DFT results

Crystal; Symmetry; System; Theory; Calculated smallest valence-to-conduction band gap at the same k-point [eV]
SrSnF₆; Fm-3m, cubic; -; HSE06; 8.103
Na₄CuI₅; Immm, orthorhombic; -; DD-RSH-CAM; 4.815
Ti2CN4; P-3m1; on the lattice of Hf2CN4; r2SCAN+SOC; 1.561
half-Heusler TiPtGe; F-43m, cubic; under 10 GPa; HSE06; 2.729